| compound | symmetry | theory | bulk modulus [GPa] | experiment |
|---|---|---|---|---|
| gamma-iron orthosilicate | Fd-3m | r2SCAN+U | 200 | bulk modulus 207 GPa (spinel) |
| monoclinic In<sub>4</sub>TeSe<sub>2</sub>S | Pm | PET-OMAD-S+D3(BJ) (machine-learned potential) | 32 | - |
| hexagonal sodium bromide (NaBr) | P6<sub>3</sub>/mmc | r²SCAN | 17 | NaBr (NaCl structure, Fm-3m): bulk modulus 19.9 GPa (298 K, adiabatic) |
| ScRu2Si2 | I4/mmm | r²SCAN | 175 | - |